DFT results

Q: What does r2SCAN meta-GGA give for Y2MgGeO6 (space group R-3, No. 148)?
A: The ΔH_f is -3.10 eV atom⁻¹.

Task: estimate the r2SCAN meta-GGA result for L12 Pt3Ag (space group Pm-3m).
Answer: ΔH_f 0.00 eV atom⁻¹

Q: What does DFT (PBEsol) give for AlPt2Mn2Ti2Ge (space group P-4m2, No. 115)?
A: The ΔH_f is -0.58 eV atom⁻¹.

Q: What does r2SCAN meta-GGA give for GaAu12Mg3 (space group P4/mmm, No. 123)?
A: The ΔH_f is -0.30 eV atom⁻¹.